Calculated properties

| Compound | Space group | Functional | Energy above the convex hull [meV per atom] | Crystal binding energy relative to isolated atoms [eV atom⁻¹] | ρ [g/cm³] | experiment |
|---|---|---|---|---|---|---|
| LiBa5GaN3F5 | Pnma, orthorhombic | r2SCAN | 0.0 | 4.68 | 5.59 | LiBa5GaN3F5 (orthorhombic): density 5.531 g/cm³ (single crystal, X-ray) |